Simulation summary

NaCl-type lithium iodide / vdW-DF-cx / unit-cell edge length a: 5.942 angstrom [observed: a = 6.023 Å (NaCl structure, 298 K)]
Ga4B2As3Sb3 (P3m1, no. 156) / DFT-r2SCAN / unit-cell edge length a: 3.995 angstrom / c lattice constant: 19.73 angstrom